DFT results

Crystal, Symmetry, Theory, Result
Ir₃Si₅Zr₂, Ibam, DFT-r2SCAN, occupation n_4d per Zr atom 3.1; occupied Zr 4d band center relative to the Fermi level -2.81 eV; occupation n_5d per Ir atom 8.1; occupied Ir 5d band center relative to the Fermi level -4.27 eV; occupation n_3p per Si atom 2.8; occupied Si 3p band center relative to the Fermi level -4.87 eV
LaOSbTe₂, P4/nmm, r2SCAN+rVV10, occupation n_5p per Sb atom 2.7; occupied Sb 5p band center relative to the Fermi level -3.81 eV; occupation n_2p per O atom 4.7; occupied O 2p band center relative to the Fermi level -3.54 eV; occupation n_5s per Te atom 1.8; occupied Te 5s band center relative to the Fermi level -10.97 eV
CaLaPt₂Si₂, P3̄m1, DFT-r2SCAN, occupation n_5d per La atom 2.0; occupied La 5d band center relative to the Fermi level -2.64 eV; occupation n_4f per La atom 0.2; occupied La 4f band center relative to the Fermi level -1.97 eV; occupation n_5d per Pt atom 9.0; occupied Pt 5d band center relative to the Fermi level -3.81 eV
Ca2Ni3ZnGe4, P-4m2, DFT-r2SCAN, occupation n_4p per Ge atom 3.4; occupied Ge 4p band center relative to the Fermi level -3.16 eV
BaNd2PdO5, P4/mbm, DFT-r2SCAN, occupation n_2p per O atom 5.0; normalized first moment of the occupied O 2p projected density of states about the VBM -2.37 eV
La2FeSn4, Amm2, DFT-r2SCAN, occupation n_5s per Sn atom 1.4; occupied Sn 5s band center relative to the Fermi level -7.37 eV; occupation n_5p per Sn atom 2.7; occupied Sn 5p band center relative to the Fermi level -2.39 eV
Ga₆YZr₂, P6/mmm, DFT-r2SCAN, occupation n_4d per Y atom 2.2; occupied Y 4d band center relative to the Fermi level -2.42 eV; occupation n_4d per Zr atom 3.0; occupied Zr 4d band center relative to the Fermi level -1.90 eV; occupation n_4s per Ga atom 0.9; occupied Ga 4s band center relative to the Fermi level -7.77 eV
Ba2In4Ga3Al, P-4m2, DFT-r2SCAN, occupation n_4s per Ga atom 1.2; occupied Ga 4s band center relative to the Fermi level -6.39 eV; occupation n_4p per Ga atom 2.4; occupied Ga 4p band center relative to the Fermi level -2.93 eV; occupation n_3p per Al atom 2.1; occupied Al 3p band center relative to the Fermi level -3.07 eV
Ac₂At₂Pb, R3̄m, r2SCAN+rVV10, occupation n_6p per Pb atom 3.2; normalized first moment of the occupied Pb 6p projected density of states about the VBM -0.72 eV; occupation n_6p per At atom 5.2; normalized first moment of the occupied At 6p projected density of states about the VBM -3.21 eV
Ac(BH4)3, Fm-3c, DFT-r2SCAN, occupation n_6d per Ac atom 1.3; normalized first moment of the occupied Ac 6d projected density of states about the VBM -1.96 eV; occupation n_5f per Ac atom 0.4; normalized first moment of the occupied Ac 5f projected density of states about the VBM -1.06 eV; occupation n_2p per B atom 2.7; normalized first moment of the occupied B 2p projected density of states about the VBM -0.78 eV
Ru₃Ta₄V, P4/mmm, DFT-r2SCAN, occupation n_5d per Ta atom 3.8; occupied Ta 5d band center relative to the Fermi level -3.29 eV; occupation n_3d per V atom 4.1; occupied V 3d band center relative to the Fermi level -1.60 eV; occupation n_4d per Ru atom 7.3; occupied Ru 4d band center relative to the Fermi level -3.74 eV
BaPdZnIn, R3m, DFT-r2SCAN, occupation n_5s per In atom 1.6; occupied In 5s band center relative to the Fermi level -5.29 eV; occupation n_5p per In atom 2.9; occupied In 5p band center relative to the Fermi level -1.97 eV